Compound & Space group & Theory & Result \\
\hline
Zr4VZn3 & P4/mmm & r2SCAN & Fermi-level DOS projected onto Zr 4d orbitals (per eV per Zr atom) 0.36; Fermi-level DOS projected onto V 3d orbitals (per eV per V atom) 0.38; Fermi-level DOS projected onto Zn 3d orbitals (per eV per Zn atom) 0.005 \\
HfCo$_2$B$_2$ & I4/mmm, #139 & r2SCAN & Fermi-level DOS projected onto Hf 5d orbitals (per eV per Hf atom) 0.35; Fermi-level DOS projected onto Co 3d orbitals (per eV per Co atom) 0.45; Fermi-level DOS projected onto B 2p orbitals (per eV per B atom) 0.12 \\
Ni$_9$IrGe$_2$ & P4/mmm, #123 & r2SCAN & Fermi-level DOS projected onto Ni 3d orbitals (per eV per Ni atom) 0.92; Fermi-level DOS projected onto Ir 5d orbitals (per eV per Ir atom) 1.08; Fermi-level DOS projected onto Ge 4s orbitals (per eV per Ge atom) 0.041; Fermi-level DOS projected onto Ge 4p orbitals (per eV per Ge atom) 0.20 \\
MnPt$_6$Sn & P4/mmm, #123 & r2SCAN & Fermi-level DOS projected onto Mn 3d orbitals (per eV per Mn atom) 0.24; Fermi-level DOS projected onto Pt 5d orbitals (per eV per Pt atom) 0.78; Fermi-level DOS projected onto Sn 5s orbitals (per eV per Sn atom) 0.13; Fermi-level DOS projected onto Sn 5p orbitals (per eV per Sn atom) 0.14 \\
Nb2VCo3 & P63/mmc & r2SCAN & Fermi-level DOS projected onto Nb 4d orbitals (per eV per Nb atom) 1.00; Fermi-level DOS projected onto V 3d orbitals (per eV per V atom) 0.74; Fermi-level DOS projected onto Co 3d orbitals (per eV per Co atom) 0.79 \\
Sr$_2$CoAsN & P4/mmm, #123 & r2SCAN & Fermi-level DOS projected onto Sr 4d orbitals (per eV per Sr atom) 0.065; Fermi-level DOS projected onto Co 3d orbitals (per eV per Co atom) 2.32; Fermi-level DOS projected onto As 4s orbitals (per eV per As atom) 0.015; Fermi-level DOS projected onto As 4p orbitals (per eV per As atom) 0.56; Fermi-level DOS projected onto N 2p orbitals (per eV per N atom) 0.038 \\
Mg$_2$RhZn$_6$ & P$\bar{3}$m1, #164 & r2SCAN & Fermi-level DOS projected onto Rh 4d orbitals (per eV per Rh atom) 0.41; Fermi-level DOS projected onto Zn 3d orbitals (per eV per Zn atom) 0.007 \\
Ca$_6$Sn$_2$P & P$\bar{6}$2m, #189 & r2SCAN & Fermi-level DOS projected onto Ca 3d orbitals (per eV per Ca atom) 0.38; Fermi-level DOS projected onto Sn 5s orbitals (per eV per Sn atom) 0.002; Fermi-level DOS projected onto Sn 5p orbitals (per eV per Sn atom) 0.22; Fermi-level DOS projected onto P 3p orbitals (per eV per P atom) 0.041 \\
V7W6 & R-3m & r2SCAN & Fermi-level DOS projected onto V 3d orbitals (per eV per V atom) 0.72; Fermi-level DOS projected onto W 5d orbitals (per eV per W atom) 0.49 \\
Ti$_3$Fe$_4$Si$_4$ & Immm, #71 & r2SCAN & Fermi-level DOS projected onto Ti 3d orbitals (per eV per Ti atom) 0.79; Fermi-level DOS projected onto Fe 3d orbitals (per eV per Fe atom) 0.63; Fermi-level DOS projected onto Si 3p orbitals (per eV per Si atom) 0.13 \\
IrIn2Sn & Cmcm & r2SCAN & Fermi-level DOS projected onto Ir 5d orbitals (per eV per Ir atom) 0.31; Fermi-level DOS projected onto In 5s orbitals (per eV per In atom) 0.046; Fermi-level DOS projected onto In 5p orbitals (per eV per In atom) 0.26; Fermi-level DOS projected onto Sn 5s orbitals (per eV per Sn atom) 0.084; Fermi-level DOS projected onto Sn 5p orbitals (per eV per Sn atom) 0.23 \\
Ti$_4$InGa$_5$ & P4/m, #83 & r2SCAN & Fermi-level DOS projected onto Ti 3d orbitals (per eV per Ti atom) 1.05; Fermi-level DOS projected onto In 5s orbitals (per eV per In atom) 0.016; Fermi-level DOS projected onto In 5p orbitals (per eV per In atom) 0.16; Fermi-level DOS projected onto Ga 4s orbitals (per eV per Ga atom) 0.025; Fermi-level DOS projected onto Ga 4p orbitals (per eV per Ga atom) 0.15 \\
SrPtIn$_4$ & Cmcm, #63 & r2SCAN & Fermi-level DOS projected onto Sr 4d orbitals (per eV per Sr atom) 0.30; Fermi-level DOS projected onto Pt 5d orbitals (per eV per Pt atom) 0.18; Fermi-level DOS projected onto In 5s orbitals (per eV per In atom) 0.061; Fermi-level DOS projected onto In 5p orbitals (per eV per In atom) 0.28 \\
Pd$_3$Au$_4$Zn & C2/m, #12 & r2SCAN & Fermi-level DOS projected onto Pd 4d orbitals (per eV per Pd atom) 0.48; Fermi-level DOS projected onto Au 5d orbitals (per eV per Au atom) 0.088; Fermi-level DOS projected onto Zn 3d orbitals (per eV per Zn atom) 0.004 \\
ZrCu$_2$ & Cmcm, #63 & r2SCAN & Fermi-level DOS projected onto Zr 4d orbitals (per eV per Zr atom) 0.61; Fermi-level DOS projected onto Cu 3d orbitals (per eV per Cu atom) 0.054 \\
FeRhPdCu & F-43m & r2SCAN & Fermi-level DOS projected onto Fe 3d orbitals (per eV per Fe atom) 0.24; Fermi-level DOS projected onto Rh 4d orbitals (per eV per Rh atom) 0.37; Fermi-level DOS projected onto Pd 4d orbitals (per eV per Pd atom) 0.14; Fermi-level DOS projected onto Cu 3d orbitals (per eV per Cu atom) 0.14 \\